Computed values

CdZnSSe (Pmm2, orthorhombic), (100)-plane biaxial strain: +0.75% / DFT (r2SCAN) / strain-induced change in total energy: 0.931 meV per atom / ⟨σ∥⟩ (tension positive): 0.829 GPa
Ca₂PdSiC₆ (P6̄m2, hexagonal), wavelength: 633, thickness: 10 / DFT (PBEsol) / lowest plasma energy ħω_p over all polarisations: 1.05 eV / second-largest principal plasma energy ħω_p as a fraction of the largest: 1 / reflectance (633 nm): 61 % / Q_LSP (−ε′/ε″) at 633 nm: 0.52 / CIE L*: 77 / CIELAB a*: 2
LiInSn4 (P4/mmm) / r2SCAN, from the optical spectrum / free-carrier plasma energy: 6.28 eV
PbGeTeO₆ (P312, trigonal) / r2SCAN+rVV10 / volume per atom: 13.6 Å³/atom